formula  space group  functional  result
Ga1 Ni1 Ta1  Cmcm, orthorhombic  r²SCAN, harmonic  top of the phonon spectrum by r2SCAN 357 cm⁻¹; lowest phonon among the waves that double the cell (negative if imaginary) by r2SCAN 62 cm⁻¹; ratio of the lowest phonon gap's upper edge to its lower (1 if there is no gap) by r2SCAN 1; root-mean-square displacement of Ni along one axis at 0 K by r2SCAN 0.0404 Å; mean frequency of Ni's vibrations by r2SCAN 201 cm⁻¹; mean force constant of Ni by r2SCAN 155 N/m
Co4 Ga1 Ge3  R3, rhombohedral  r²SCAN, harmonic  top of the phonon spectrum by r2SCAN 310 cm⁻¹; lowest phonon among the waves that double the cell (negative if imaginary) by r2SCAN 102 cm⁻¹; ratio of the lowest phonon gap's upper edge to its lower (1 if there is no gap) by r2SCAN 1.04; harmonic heat capacity per volume at 298 K by r2SCAN 3.116 MJ/(m³·K)
Ba2PtAu  Amm2  r²SCAN, harmonic  top of the phonon spectrum by r2SCAN 117 cm⁻¹; lowest phonon among the waves that double the cell (negative if imaginary) by r2SCAN 29 cm⁻¹; ratio of the lowest phonon gap's upper edge to its lower (1 if there is no gap) by r2SCAN 1; root-mean-square displacement of Pt along one axis at 0 K by r2SCAN 0.04261 Å; mean force constant of Pt by r2SCAN 33 N/m; root-mean-square displacement of Pt along one axis at 298 K by r2SCAN 0.136 Å
bixbyite indium sesquioxide  Ia-3, cubic  r²SCAN, harmonic  top of the phonon spectrum by r2SCAN 623 cm⁻¹; lowest phonon among the waves that double the cell (negative if imaginary) by r2SCAN 65 cm⁻¹; ratio of the lowest phonon gap's upper edge to its lower (1 if there is no gap) by r2SCAN 1.12; harmonic heat capacity per volume at 298 K by r2SCAN 2.51 MJ/(m³·K)